[PET-MAD] BaSrHf2O6 in I-42m, temperature: 800: mean α_L (300–800 K) from uMLIP molecular dynamics = 9.7 10⁻⁶/K